compound  symmetry  theory  result
rutile molybdenum dioxide  P4₂/mnm  DFT (PBEsol)  cell volume V 67.38 Å³; number of atoms in the cell 6; volume per atom 11.23 Å³
Mg₄SSe₂Te  P4̄m2  r²SCAN+D4  unit cell volume 213.8 Å³; number of formula units Z 1; volume per atom 26.73 Å³
Cd₂Zn₃S₄Se  R3m  Stillinger-Weber (force field)  volume of the conventional unit cell (hexagonal axes) 671.1 Å³; number of formula units Z 3
La₄CuIn₃  P4/mmm  DFT (r2SCAN)  volume of the unit cell (8 atoms) 232.9 Å³
Sr₂PdAu₃Ge₄  C222  PET-MAD-S 1.6 (machine-learned potential)  conventional cell volume 419.0 Å³; number of atoms in the cell 20
NbP  I41md  DFT (PBEsol)  unit cell volume (8 atoms) 124.2 Å³
V2O5  P4/nmm  r²SCAN+rVV10  volume of the conventional unit cell 173.5 Å³; number of formula units Z 2
Mg₂Pd₃Zn  P4/mmm  DFT (PBEsol)  volume of the unit cell (Z = 1) 89.33 Å³; volume per atom 14.89 Å³
TiCoNiSi2  I-4m2  PET-OMat-S (machine-learned potential)  unit-cell volume (Z = 2) 128.7 Å³; volume per atom 12.87 Å³
Pt₂As  I4/mmm  DFT (PBEsol)  unit cell volume 102.3 Å³; number of formula units Z 2
InSiTe₃  P3̄1m  r²SCAN+rVV10  unit cell volume (Z = 2) 314.0 Å³
cobalt chromite spinel  -  PBE+U  unit-cell volume (Z = 8) 600.9 Å³; volume per atom 10.73 Å³
LaH₂Br  R3̄m  rev-vdW-DF2  unit cell volume (hexagonal axes) 444.1 Å³; number of atoms in the cell 24
AgIn2AlF6  Fm-3m  HISS  volume of the conventional unit cell 622.7 Å³; number of formula units Z 4
YPd₅As  P4/mmm  DFT (r2SCAN)  conventional cell volume (Z = 1) 118.3 Å³; volume per atom 16.90 Å³
Zn₃CdSe₄  Amm2  SevenNet-0 (machine-learned potential)  volume of the unit cell 422.6 Å³; number of atoms in the cell 16; volume per atom 26.41 Å³
TlY₂AgS₄  Cmcm  DFT (r2SCAN)  cell volume 774.4 Å³; number of formula units Z 4
cubic lithium sulfide  -  DFT (PBE)  volume of the unit cell (Z = 4) 186.4 Å³
MgZnO₂  Cm  DFT (PBE)  unit cell volume (24 atoms) 296.7 Å³
Au5Ag6Ga  Immm  MACE-MPA-0 (machine-learned potential)  volume of the conventional unit cell 429.2 Å³; number of atoms in the cell 24; volume per atom 17.88 Å³
Sr₈Y₃Cu₈Nb₄SiO₃₂  P1  DFT (r2SCAN)  unit cell volume (56 atoms) 693.3 Å³
CdSnO₂  P4mm  rev-vdW-DF2  unit-cell volume 69.64 Å³; number of atoms in the cell 4
MgAg2Al  Fm-3m  DFT (r2SCAN)  unit cell volume 268.7 Å³; number of formula units Z 4
Sc₅Sb₃S  P6₃/mcm  DFT (r2SCAN)  unit cell volume 385.0 Å³; number of atoms in the cell 18